Formula, Space group, System, Method, Remark, Result
CuAl2-type Ta2Ni, "I4/mcm, tetragonal", -, r²SCAN, -, B0 232 GPa
FeCo3, "Pnma, orthorhombic", -, r²SCAN, -, magnetisation μ0M 2.14 T; spin polarization of the density of states at the Fermi level -71 %
FrMo2O6, Fd-3m, -, r2SCAN+U, -, electronic density of states N(EF) with SO coupling 0.09 per eV per atom
ordered Mg0.5Cd0.5Te, "P-4m2, tetragonal", "+2.4% biaxial strain in the (001) plane, other dimensions held", PBEsol, -, strain-induced change in total energy 9.442 meV/atom; ⟨σ∥⟩ (tension positive) 1.812 GPa
Sc3Ni2IrSn3, "P-62m, hexagonal", 193Ir Mössbauer spectroscopy, r²SCAN, -, δ(Ir) relative to metallic Ir 0.30 mm/s
Ca2IrPtN2, "Pmmm, orthorhombic", -, PBEsol, -, cell volume per atom 16.3 Å3/atom
Bi4Sb2Se9, "Cm, monoclinic", -, r2SCAN+D3(BJ), -, electron band mass 0.15 m0
EuMo(PO4)2, "P-1, triclinic", -, r2SCAN+U, -, theoretical energy gap for the semiconducting spin direction 5.20 eV
shandite-type Co3InSnS2, -, O at the S position (OS), r2SCAN with HSE06 band edges, -, donor level (0/+1) above Ev 0.29 eV; donor level (0/+1) below Ec 0.43 eV
CsAuPSe2S, "C2/m, monoclinic", -, r2SCAN+rVV10, -, 44 component of the elastic stiffness tensor in Voigt notation 3.3 GPa; 55 component of the elastic stiffness tensor in Voigt notation 5.0 GPa; 66 component of the elastic stiffness tensor in Voigt notation 9.8 GPa; 15 component of the elastic stiffness tensor in Voigt notation -0.1 GPa; 25 component of the elastic stiffness tensor in Voigt notation 0.7 GPa; 35 component of the elastic stiffness tensor in Voigt notation -9.2 GPa
(0001)-oriented Fe2Ni7 surface, "P-31m, trigonal", 18.1 Å film, optB88-vdW, doubtful: it includes the strain energy of another functional's geometry, E_surf 2.31 J/m^2
(110)-oriented ZnIn2PbP4 surface, "I-42m, tetragonal", -, r²SCAN, -, E_surf 0.71 J/m^2